At the harmonic phonons (r²SCAN+U, with PBEsol+U's Born charges) level, Na5Cr(PO4)2F2 [P-3] shows an average phonon frequency (r2SCAN+U) of 397 cm⁻¹, a maximum phonon frequency ω_max calculated with r²SCAN+U of 1163 cm⁻¹, a zero-point energy (r2SCAN+U) of 73.8 meV per atom and a phonon heat capacity at 298 K in the harmonic approximation (r2SCAN+U) of 331 J/(mol K).